According to r2SCAN, Y3Ag3Ge2Si in P-62m has an E_above_hull of 0.0 meV/atom, an atomisation energy per atom of 4.41 eV/atom, a N(EF) of 0.10 per eV per atom, a band-structure Sommerfeld coefficient γ_band of 2.16 mJ/(mol K²) and a crystal density of 6.91 g cm⁻³. At the r2SCAN level, Ca₈Ir₂Zn in #8 shows an E_above_hull of 59 meV/atom, an atomisation energy per atom of 3.18 eV/atom, a N(EF) of 0.57 per eV per atom, a band-structure Sommerfeld coefficient γ_band of 14.6 mJ/(mol K²), a crystal density of 3.89 g cm⁻³ and a ΔEf with SOC of -0.217 eV/atom. According to PBEsol+DMFT, HfVZr₃S₁₀ in #156 has a Sommerfeld coefficient γ of 64.83 mJ/(mol K²). At the r²SCAN+rVV10 level, potassium trichlorocuprate(I) (K2CuCl3) in #62 shows a vibrational contribution to the entropy at 50 K of 31.8 J/(mol K), a vibrational contribution to the entropy at 100 K of 91.2 J/(mol K), a vibrational contribution to the entropy at 200 K of 178.8 J/(mol K), a vibrational contribution to the entropy at 298 K of 234.6 J/(mol K), a vibrational contribution to the entropy at 600 K of 337.2 J/(mol K) and a vibrational contribution to the entropy at 1000 K of 413.4 J/(mol K).